Calculated properties

| Compound | Space group | Functional | Result |
|---|---|---|---|
| Li₂CeCoO₄ | #121 | r²SCAN+U | distance to the convex hull 82 meV atom⁻¹; mass per unit volume 5.25 g/cc |
| C₁₆H₁₉NO | #2 | r²SCAN+rVV10 | distance to the convex hull 135 meV atom⁻¹; E_coh 4.85 eV atom⁻¹; mass per unit volume 1.27 g/cc |
| iron(III) phosphite | #176 | r²SCAN+U | distance to the convex hull 65 meV atom⁻¹; mass per unit volume 2.81 g/cc |
| Gd2Cl5 | P21/m | r²SCAN+rVV10 | distance to the convex hull 0.0 meV atom⁻¹; E_coh 4.76 eV atom⁻¹; mass per unit volume 4.72 g/cc |
| TlCaSbI6 | P312 | r²SCAN+rVV10 | distance to the convex hull 38 meV atom⁻¹; E_coh 2.70 eV atom⁻¹; mass per unit volume 4.78 g/cc; formation energy per atom including spin-orbit coupling -0.876 eV atom⁻¹ |
| Ca₂PbGeCl₈ | #10 | r²SCAN+rVV10 | distance to the convex hull 56 meV atom⁻¹; E_coh 3.80 eV atom⁻¹; mass per unit volume 3.20 g/cc; formation energy per atom including spin-orbit coupling -1.928 eV atom⁻¹ |
| CdZn₂AsI₃ | #6 | r²SCAN+rVV10 | distance to the convex hull 13 meV atom⁻¹; E_coh 2.24 eV atom⁻¹; mass per unit volume 5.12 g/cc; formation energy per atom including spin-orbit coupling -0.500 eV atom⁻¹ |
| C12H13N3O3 | P-1 | r²SCAN+rVV10 | distance to the convex hull 179 meV atom⁻¹; E_coh 4.96 eV atom⁻¹; mass per unit volume 1.51 g/cc |